First-principles data

- Ba2Mn(OH)6 in P21/c: r²SCAN+U heat capacity at constant volume (50 K) 54 J/(mol K), heat capacity at constant volume (100 K) 123 J/(mol K), heat capacity at constant volume (200 K) 201 J/(mol K), heat capacity at constant volume (298 K) 244 J/(mol K), heat capacity at constant volume (600 K) 298 J/(mol K), heat capacity at constant volume (1000 K) 321 J/(mol K)
- NaCaIrH$_{6}$ in F-43m, cubic: r2SCAN meta-GGA heat capacity at constant volume (50 K) 23.4 J/(mol K), heat capacity at constant volume (100 K) 53.1 J/(mol K), heat capacity at constant volume (200 K) 83.7 J/(mol K), heat capacity at constant volume (298 K) 108.9 J/(mol K), heat capacity at constant volume (600 K) 160.2 J/(mol K), heat capacity at constant volume (1000 K) 191.7 J/(mol K)
- arsenic dioxide (AsO2) in Pnma, orthorhombic: r²SCAN+rVV10 heat capacity at constant volume (50 K) 10.5 J/(mol K), heat capacity at constant volume (100 K) 25.2 J/(mol K), heat capacity at constant volume (200 K) 43.2 J/(mol K), heat capacity at constant volume (298 K) 54.0 J/(mol K), heat capacity at constant volume (600 K) 67.5 J/(mol K), heat capacity at constant volume (1000 K) 72.0 J/(mol K)
- Y$_{3}$Bi$_{5}$O$_{12}$ in I-43m, cubic: r2SCAN meta-GGA heat capacity at constant volume (50 K) 102 J/(mol K), heat capacity at constant volume (100 K) 212 J/(mol K), heat capacity at constant volume (200 K) 346 J/(mol K), heat capacity at constant volume (298 K) 412 J/(mol K), heat capacity at constant volume (600 K) 472 J/(mol K), heat capacity at constant volume (1000 K) 490 J/(mol K)
- SbAsSe$_{3}$ in Pnma, orthorhombic: r²SCAN+rVV10 heat capacity at constant volume (50 K) 55.5 J/(mol K), heat capacity at constant volume (100 K) 95.5 J/(mol K), heat capacity at constant volume (200 K) 116.0 J/(mol K), heat capacity at constant volume (298 K) 120.5 J/(mol K), heat capacity at constant volume (600 K) 123.5 J/(mol K), heat capacity at constant volume (1000 K) 124.5 J/(mol K)
- NiHfF$_{6}$ in R-3, rhombohedral: r²SCAN+U heat capacity at constant volume (50 K) 36.8 J/(mol K), heat capacity at constant volume (100 K) 88.0 J/(mol K), heat capacity at constant volume (200 K) 143.2 J/(mol K), heat capacity at constant volume (298 K) 167.2 J/(mol K), heat capacity at constant volume (600 K) 190.4 J/(mol K), heat capacity at constant volume (1000 K) 196.0 J/(mol K)
- SrSn$_{2}$Cl$_{6}$·5H$_{2}$O in C2/c, monoclinic: r²SCAN+rVV10 heat capacity at constant volume (50 K) 127 J/(mol K), heat capacity at constant volume (100 K) 245 J/(mol K), heat capacity at constant volume (200 K) 358 J/(mol K), heat capacity at constant volume (298 K) 408 J/(mol K), heat capacity at constant volume (600 K) 468 J/(mol K), heat capacity at constant volume (1000 K) 506 J/(mol K)
- MnInVF$_{6}$ in C2, monoclinic: r²SCAN+U heat capacity at constant volume (50 K) 62.1 J/(mol K), heat capacity at constant volume (100 K) 110.7 J/(mol K), heat capacity at constant volume (200 K) 170.1 J/(mol K), heat capacity at constant volume (298 K) 195.3 J/(mol K), heat capacity at constant volume (600 K) 216.0 J/(mol K), heat capacity at constant volume (1000 K) 221.4 J/(mol K)
- Sr$_{2}$Bi$_{2}$Se$_{5}$ in P-3m1, trigonal: r²SCAN+rVV10 heat capacity at constant volume (50 K) 108.0 J/(mol K), heat capacity at constant volume (100 K) 180.0 J/(mol K), heat capacity at constant volume (200 K) 211.5 J/(mol K), heat capacity at constant volume (298 K) 218.7 J/(mol K), heat capacity at constant volume (600 K) 223.2 J/(mol K), heat capacity at constant volume (1000 K) 224.1 J/(mol K)
- CsDyZnTe$_{3}$ in Cmcm, orthorhombic: r²SCAN+rVV10 heat capacity at constant volume (50 K) 85.2 J/(mol K), heat capacity at constant volume (100 K) 125.4 J/(mol K), heat capacity at constant volume (200 K) 142.8 J/(mol K), heat capacity at constant volume (298 K) 146.4 J/(mol K), heat capacity at constant volume (600 K) 148.8 J/(mol K), heat capacity at constant volume (1000 K) 149.4 J/(mol K)
- SnP2Se6 in R3: r²SCAN+rVV10 heat capacity at constant volume (50 K) 81.9 J/(mol K), heat capacity at constant volume (100 K) 140.4 J/(mol K), heat capacity at constant volume (200 K) 187.2 J/(mol K), heat capacity at constant volume (298 K) 204.3 J/(mol K), heat capacity at constant volume (600 K) 218.7 J/(mol K), heat capacity at constant volume (1000 K) 222.3 J/(mol K)
- Sr3TeSe2 in P-3m1: r²SCAN+rVV10 heat capacity at constant volume (50 K) 69.6 J/(mol K), heat capacity at constant volume (100 K) 120.0 J/(mol K), heat capacity at constant volume (200 K) 141.0 J/(mol K), heat capacity at constant volume (298 K) 145.8 J/(mol K), heat capacity at constant volume (600 K) 148.8 J/(mol K), heat capacity at constant volume (1000 K) 149.4 J/(mol K)